Computed values

[Stillinger-Weber (force field)] ZnCdS2 in P3m1: unit cell volume = 88.62 Å³, number of formula units Z = 1
[DFT (r2SCAN)] In8PAs7 in R3m: unit cell volume (hexagonal axes) = 1351 Å³, number of formula units Z = 3
[DFT (PBEsol)] Ru2CrVN4 in P3m1: unit cell volume = 70.95 Å³, number of atoms in the cell = 8
[DFT (r2SCAN)] VSc3C4 in Immm: unit cell volume (16 atoms) = 186.6 Å³
[r2SCAN+SOC] MoSc2C2 in C2/c: unit cell volume (20 atoms) = 280.9 Å³
[SevenNet-l3i5+D3(BJ) (machine-learned potential)] CuAcSO6 in P312: unit cell volume = 106.7 Å³, number of formula units Z = 1
[SevenNet-l3i5 (machine-learned potential)] CdPbSTe in I-4m2: unit cell volume = 450.8 Å³, number of atoms in the cell = 16
[AM05] Al2Hg2ScBa in P-3m1: unit cell volume = 147.4 Å³, number of atoms in the cell = 6